DFT results

## BiSe2 in C2/m
r2SCAN+rVV10 results
Pugh ratio (K/G): 4.27
longitudinal speed of sound: 2.95 km s⁻¹
shear-wave speed c_s: 1.25 km s⁻¹
mean sound velocity v_m: 1.41 km s⁻¹
Debye temperature T_D: 137 K
minimum lattice thermal conductivity: 0.32 W/mK

## rock-salt LuSe in Fm-3m
r2SCAN meta-GGA results
remark: metallic, and in good metals electrons carry most of the heat
Pugh ratio (K/G): 2.89
longitudinal speed of sound: 3.77 km s⁻¹
shear-wave speed c_s: 1.84 km s⁻¹
mean sound velocity v_m: 2.06 km s⁻¹
Debye temperature T_D: 219 K
minimum lattice thermal conductivity: 0.53 W/mK

## TiLi2Cs2O4 in P-1
r2SCAN meta-GGA results
Pugh ratio (K/G): 2.12
longitudinal speed of sound: 3.93 km s⁻¹
shear-wave speed c_s: 2.11 km s⁻¹
mean sound velocity v_m: 2.36 km s⁻¹
Debye temperature T_D: 273 K
minimum lattice thermal conductivity: 0.69 W/mK

## cubic SnK2Cl6 in Fm-3m
r2SCAN+rVV10 results
Pugh ratio (K/G): 1.93
longitudinal speed of sound: 3.45 km s⁻¹
shear-wave speed c_s: 1.91 km s⁻¹
mean sound velocity v_m: 2.13 km s⁻¹
Debye temperature T_D: 211 K
minimum lattice thermal conductivity: 0.45 W/mK

## HfCoRuIn in F-43m
r2SCAN meta-GGA results
remark: metallic, and in good metals electrons carry most of the heat
Pugh ratio (K/G): 1.71
longitudinal speed of sound: 4.91 km s⁻¹
shear-wave speed c_s: 2.81 km s⁻¹
mean sound velocity v_m: 3.13 km s⁻¹
Debye temperature T_D: 370 K
minimum lattice thermal conductivity: 0.93 W/mK

## Ti4NbFe5 in P4/mmm
r2SCAN meta-GGA results
remark: metallic, and in good metals electrons carry most of the heat
Pugh ratio (K/G): 2.00
longitudinal speed of sound: 6.59 km s⁻¹
shear-wave speed c_s: 3.61 km s⁻¹
mean sound velocity v_m: 4.02 km s⁻¹
Debye temperature T_D: 508 K
minimum lattice thermal conductivity: 1.4 W/mK

## FeHfP in Pnma
r2SCAN meta-GGA results
remark: metallic, and in good metals electrons carry most of the heat
Pugh ratio (K/G): 1.58
longitudinal speed of sound: 5.50 km s⁻¹
shear-wave speed c_s: 3.22 km s⁻¹
mean sound velocity v_m: 3.57 km s⁻¹
Debye temperature T_D: 441 K
minimum lattice thermal conductivity: 1.1 W/mK

## DyAsO4 in I41/amd
r2SCAN meta-GGA results
Pugh ratio (K/G): 2.37
longitudinal speed of sound: 5.97 km s⁻¹
shear-wave speed c_s: 3.11 km s⁻¹
mean sound velocity v_m: 3.48 km s⁻¹
Debye temperature T_D: 440 K
minimum lattice thermal conductivity: 1.2 W/mK

## CrSbS3 in P21/m
r2SCAN+rVV10 results
Pugh ratio (K/G): 1.84
longitudinal speed of sound: 3.98 km s⁻¹
shear-wave speed c_s: 2.23 km s⁻¹
mean sound velocity v_m: 2.49 km s⁻¹
Debye temperature T_D: 267 K
minimum lattice thermal conductivity: 0.61 W/mK

## IrTi4N2 in Cmcm
r2SCAN meta-GGA results
remark: metallic, and in good metals electrons carry most of the heat
Pugh ratio (K/G): 1.75
longitudinal speed of sound: 7.20 km s⁻¹
shear-wave speed c_s: 4.10 km s⁻¹
mean sound velocity v_m: 4.56 km s⁻¹
Debye temperature T_D: 587 K
minimum lattice thermal conductivity: 1.6 W/mK

## LaZnGa2Al in I-4m2
r2SCAN meta-GGA results
remark: metallic, and in good metals electrons carry most of the heat
Pugh ratio (K/G): 1.72
longitudinal speed of sound: 4.76 km s⁻¹
shear-wave speed c_s: 2.72 km s⁻¹
mean sound velocity v_m: 3.02 km s⁻¹
Debye temperature T_D: 333 K
minimum lattice thermal conductivity: 0.77 W/mK

## SrCrCuAs2 in I-4m2
r2SCAN meta-GGA results
remark: metallic, and in good metals electrons carry most of the heat
Pugh ratio (K/G): 2.39
longitudinal speed of sound: 4.10 km s⁻¹
shear-wave speed c_s: 2.13 km s⁻¹
mean sound velocity v_m: 2.38 km s⁻¹
Debye temperature T_D: 259 K
minimum lattice thermal conductivity: 0.62 W/mK

## AlNi5Te2 in I4/mmm
r2SCAN+rVV10 results
remark: metallic, and in good metals electrons carry most of the heat
Pugh ratio (K/G): 1.43
longitudinal speed of sound: 3.58 km s⁻¹
shear-wave speed c_s: 2.15 km s⁻¹
mean sound velocity v_m: 2.38 km s⁻¹
Debye temperature T_D: 281 K
minimum lattice thermal conductivity: 0.69 W/mK

## AlNa3F6 in P21/c
r2SCAN meta-GGA results
Pugh ratio (K/G): 1.81
longitudinal speed of sound: 5.79 km s⁻¹
shear-wave speed c_s: 3.26 km s⁻¹
mean sound velocity v_m: 3.63 km s⁻¹
Debye temperature T_D: 478 K
minimum lattice thermal conductivity: 1.3 W/mK

## MoHoB4 in Pbam
r2SCAN meta-GGA results
Pugh ratio (K/G): 1.11
longitudinal speed of sound: 7.85 km s⁻¹
shear-wave speed c_s: 5.02 km s⁻¹
mean sound velocity v_m: 5.51 km s⁻¹
Debye temperature T_D: 750 K
minimum lattice thermal conductivity: 2.1 W/mK

## Sn6AsSe3S2 in C2/m
r2SCAN+rVV10 results
remark: metallic, and in good metals electrons carry most of the heat
Pugh ratio (K/G): 2.19
longitudinal speed of sound: 3.95 km s⁻¹
shear-wave speed c_s: 2.10 km s⁻¹
mean sound velocity v_m: 2.35 km s⁻¹
Debye temperature T_D: 239 K
minimum lattice thermal conductivity: 0.53 W/mK